[r2SCAN+U] MnF₂ (P4₂/nmc, No. 137): formation energy relative to the convex hull = 25 meV atom⁻¹, density = 4.39 g/cm3 [experiment: MnF2 (P42/mnm): density 3.98 g/cm³ (given as specific gravity)]